Simulation summary

| crystal | space group | theory | result |
|---|---|---|---|
| Sn3Ca3Sr4N2 | Cmmm | r2SCAN | interband ε2 (3 eV) 13; interband ε2 (5 eV) 5.0 |
| CuRh2Ti | P4/mmm | r2SCAN | interband ε2 (3 eV) 23; interband ε2 (5 eV) 7.6 |
| Pb2TlPd3Ca3 | Amm2 | r2SCAN | interband ε2 (0.5 eV) 62; interband ε2 (0.75 eV) 48; interband ε2 (1 eV) 36; interband ε2 (1.25 eV) 31; interband ε2 (1.5 eV) 24; interband ε2 (2 eV) 17 |
| TaB2 | I41/amd | r2SCAN | interband ε2 (3 eV) 5.5; interband ε2 (5 eV) 9.5 |
| Pd3Co2 | R-3m | r2SCAN | interband ε2 (0.5 eV) 87; interband ε2 (0.75 eV) 71; interband ε2 (1 eV) 54; interband ε2 (1.25 eV) 40; interband ε2 (1.5 eV) 31; interband ε2 (2 eV) 20 |
| AuZr4GeC2 | P-6m2 | r2SCAN | interband ε2 (0.5 eV) 78; interband ε2 (0.75 eV) 46; interband ε2 (1 eV) 43; interband ε2 (1.25 eV) 24; interband ε2 (1.5 eV) 15; interband ε2 (2 eV) 14 |
| TaNb2Mo | F-43m | r2SCAN | interband ε2 (0.5 eV) 40; interband ε2 (0.75 eV) 19; interband ε2 (1 eV) 14; interband ε2 (1.25 eV) 15; interband ε2 (1.5 eV) 21; interband ε2 (2 eV) 18 |
| ZnIr2Ta | Pmmm | r2SCAN | interband ε2 (3 eV) 23; interband ε2 (5 eV) 12 |